Calculated properties

Ta₂W₂SeSTe₆ (space group Pm) | PBEsol | volume of the conventional unit cell 288.2 Å³ | number of formula units Z 1
LuGaO₃ (space group C2/m) | SevenNet-0+D3(BJ) (machine-learned potential) | volume of the conventional unit cell 258.3 Å³ | number of formula units Z 4 | volume per atom 12.92 Å³
InGaSiGeO₇ (space group P1) | MACE-MPA-0 (machine-learned potential) | volume of the conventional unit cell (11 atoms) 131.0 Å³ | volume per atom 11.91 Å³
ordered Al₀.₇₅Ga₀.₂₅P (space group P6₃mc) | PET-MAD-S 1.6+D3(BJ) (machine-learned potential) | volume of the conventional unit cell 323.7 Å³ | number of atoms in the cell 16